First-principles data

crystal; symmetry; functional; net spin moment [μ_B/atom]
Al3Mo; #71; r2SCAN; 0.0